DFT results

HfGe2N4 (space group Pnma, #62) | r2SCAN | cell volume V 366.0 Å³ | number of formula units Z 4
body-centered cubic trisilver phosphate | r2SCAN | volume of the conventional unit cell 218.1 Å³ | number of atoms in the cell 16
Ga2In2Se3Te (space group P3m1, #156) | PBE+D4 | unit cell volume (8 atoms) 225.0 Å³
Zn2AlO2N (space group Pca21) | r2SCAN | unit cell volume 270.7 Å³ | number of atoms in the cell 24
tantalum silicide Ta4Si (space group Ccce, #68) | r2SCAN | unit cell volume (Z = 8) 686.4 Å³
titanium molybdenum silicide TiMoSi4 (space group F222, #22) | r2SCAN+rVV10 | unit cell volume 326.6 Å³ | number of formula units Z 4
Hf5ZrO3 (space group R3) | r2SCAN | cell volume (hexagonal axes) 416.6 Å³ | number of formula units Z 3
gallium monoarsenide (space group P2/m, #10) | r2SCAN | unit-cell volume 37.42 Å³ | number of atoms in the cell 2
Cr5CoRh6 (space group Immm) | r2SCAN | volume of the unit cell 320.2 Å³ | number of formula units Z 2 | volume per atom 13.34 Å³
zirconium palladium nitride Zr4Pd2N (space group Fd-3m, #227) | r2SCAN | cell volume V (112 atoms) 1947 Å³ | volume per atom 17.38 Å³
TaNb2AsO10 (space group Pm) | PBE (remark: doubtful: it relaxed to a cell whose proportions differ from the given one's by over 8%) | conventional cell volume 229.8 Å³ | number of atoms in the cell 14
vanadium palladium antimonide V2Pd8Sb (space group C2/m, #12) | r2SCAN | volume of the unit cell (Z = 2) 335.5 Å³ | volume per atom 15.25 Å³
Ti-Ir compound TiIr7 (space group Fm-3m, #225) | r2SCAN+rVV10 | cell volume V (32 atoms) 455.7 Å³
Y-Cu-Zn compound YCuZn (space group Cmcm, #63) | r2SCAN+SOC | unit cell volume 221.0 Å³ | number of formula units Z 4
potassium copper selenide KCu2Se2 (space group I4/mmm, #139) | LDA | cell volume 196.9 Å³ | number of formula units Z 2
Y-Mg-Ni compound YMgNi (space group P-62m, #189) | r2SCAN | unit-cell volume 180.3 Å³ | number of formula units Z 3
thorium diarsenide (space group P4/nmm, #129) | r2SCAN+SOC | cell volume 145.3 Å³ | number of formula units Z 2
BaPbPCl (space group R3m) | PBEsol | unit-cell volume (hexagonal axes, Z = 3) 374.5 Å³ | volume per atom 31.21 Å³
CaIrO3-type aluminum(III) oxide | HSE06 | volume of the conventional unit cell (20 atoms) 162.6 Å³ | volume per atom 8.130 Å³
monoclinic GaInO3 (space group C2/m, #12) | PBEsol | unit cell volume (20 atoms) 247.2 Å³
Y-Zr-Ru compound Y2ZrRu3 (space group Cmmm, #65) | r2SCAN | unit cell volume 449.5 Å³ | number of atoms in the cell 24
tetragonal FeTe (space group P4/nmm) | rev-vdW-DF2 | cell volume (4 atoms) 84.54 Å³
silver indium ditelluride (space group R3m, #160) | PBE | volume of the conventional unit cell (hexagonal axes) 422.8 Å³ | number of formula units Z 3
La4Sb3S (space group P2/c) | r2SCAN+rVV10 | cell volume (Z = 2) 518.9 Å³ | volume per atom 32.43 Å³
AgCd30CmTe24S8 (space group Cm, #8) | r2SCAN+rVV10 | unit cell volume (128 atoms) 4078 Å³ | volume per atom 31.86 Å³
Sc(IO3)(SeO4) (space group P1) | r2SCAN | volume of the conventional unit cell (10 atoms) 164.2 Å³
spinel zinc chromite | r2SCAN | unit-cell volume 575.1 Å³ | number of atoms in the cell 56
Ag3RbTeSe (space group C2/m, #12) | r2SCAN+rVV10 | unit cell volume (Z = 4) 634.1 Å³
AuAl (space group Fd-3m) | MACE-MPA-0 (machine-learned potential) | volume of the conventional unit cell 278.1 Å³ | number of atoms in the cell 16 | volume per atom 17.38 Å³
wurtzite carborundum | r2SCAN+rVV10 | unit-cell volume 41.24 Å³ | number of formula units Z 2
scandium aluminum indium nitride Sc3AlIn2N6 (space group C2/m, #12) | MACE-MPA-0 (machine-learned potential) | conventional cell volume 276.8 Å³ | number of formula units Z 2
InGa2AlAs4 (space group I-4) | HSE06 | conventional cell volume (16 atoms) 386.4 Å³